Calculated properties

compound; space group; method; remark; total spin moment per formula unit [μB]
CoAl; R-3m; PBEsol; another spin order may be lower; 0.60